Computed values

[r2SCAN+rVV10] LiIn5Cl6 (space group C2/m, #12): formation energy = -1.14 eV per atom
[HSE06] MoCrN (space group P4/nmm, #129): formation energy = 0.07 eV per atom
[optB88-vdW] AgSbO3 (space group C2/m): formation energy = -1.13 eV per atom
[r2SCAN] La2TiZnAs2O2 (space group P-4m2): formation energy = -2.14 eV per atom
[HSE06] Li5Zn4 (space group P-3m1, #164) (remark: doubtful: it includes the strain energy of another functional's geometry): formation energy = -0.17 eV per atom
[r2SCAN+rVV10] K2GeSe2S (space group P-1, #2): formation energy = -1.05 eV per atom
[vdW-DF2] SrGa2S4 (space group Fddd, #70): formation energy = -1.27 eV per atom
[PET-OMat-S (machine-learned potential)] InGa3Al2Sb6 (space group P3m1, #156): formation energy = -0.12 eV per atom
[r2SCAN] Nd3S4 (space group I-43d, #220): formation energy = -2.34 eV per atom [experiment: formation enthalpy = -388 kcal/mol (298 K)]
[r2SCAN+rVV10] FrBrCl3 (space group P1, #1): formation energy = -1.06 eV per atom
[SCAN] Sr2HgAsSb (space group Cmc2_1, #36) (remark: doubtful: it includes the strain energy of another functional's geometry): formation energy = -0.98 eV per atom
[SevenNet-l3i5 (machine-learned potential)] W3AlN4 (space group Fmm2, #42): formation energy = -0.22 eV per atom
[BLYP] ordered Sn0.5Ge1.5C5 (space group R3m, #160) (remark: doubtful: it includes the strain energy of another functional's geometry): formation energy = 0.86 eV per atom
[r2SCAN] Rb2Cd2F4BrCl (space group I4mm, #107): formation energy = -2.32 eV per atom
[PET-MAD-S 1.6 (machine-learned potential)] CsAlSi (space group P-6m2): formation energy = -0.07 eV per atom
[r2SCAN+rVV10] ordered Sn0.75Ge0.25Te (space group R3m, #160): formation energy = -0.21 eV per atom